- TiNb2 [I4/mmm], (001) surface, 9.6 Å film: HSE06 (remark: doubtful: it includes the strain energy of another functional's geometry) surface energy 2.48 J/m2
- LaYO3 (100) [Pnma] on Pb2O3 (10-1) [P2_1/c]: r2SCAN+rVV10 interface separation energy 2.00 J/m2, shortest nearest-neighbour distance across the interface 2.14 Å, interface dipole Δ -0.48 eV
- chalcopyrite AgAlTe2, temperature: 600, bands: hse06, carriers: holes, doping: 19: derived from AMSET without the carriers' screening of phonons (r2SCAN's bands fitted to HSE06's, with spin-orbit coupling), and from the phonons' Boltzmann equation (r2SCAN+rVV10) p-type zT_max at 600 K with κ_lat extrapolated from 300 K 0.71
- Zr3FeIr2 [Cmmm]: r2SCAN dNN(Zr–Fe) 2.80 Å, dNN(Zr–Ir) 2.82 Å
- Cr1 Ga2 S4 [No. 2]: r2SCAN+rVV10 distance to the convex hull 62 meV atom⁻¹, crystal binding energy relative to isolated atoms 4.00 eV per atom, ρ 3.77 g cm⁻³; vs lab value: Cr1 Ga2 S4 (spinel, Fd-3m): density 4.31 g/cm³ (X-ray density)
- Al1 B4 H16 K1 [No. 70]: r2SCAN formation energy from the elements -0.23 eV per atom
- Ga5 Ir1 Ni4 [No. 123]: r2SCAN product of resistivity and electron mean free path along the least favourable axis 11.1 ×10⁻¹⁶ Ω m²
- YRh2IrC [P4/mmm]: r2SCAN volume-normalized absorption cross section of a small nanosphere in water (400–700 nm) 11 μm²/μm³, volume-normalized absorption cross section of a small nanosphere in water (700–1350 nm) 3.7 μm²/μm³